{"compound": "CaCr3O4", "space_group": "Pm-3n", "system": "transition: Néel", "method": "r²SCAN linear response, mean field", "molecular-field Néel point from a linear-response calculation [K]": 836}
{"compound": "Rb3CrI5Cl", "space_group": "Amm2", "system": "transition: Néel", "method": "PBE linear response, mean field", "molecular-field Néel point from a linear-response calculation [K]": 39}